1. SnCrKS$_4$ (Pm): r2SCAN hole mass (along b) 0.46 m_e, hole mass (along a) 6.1 m_e
2. Sr$_6$YGaB$_6$O$_{18}$ (R$\bar{3}$): r2SCAN hole mass (in the ab plane) 19 m_e, hole mass (along c) 30 m_e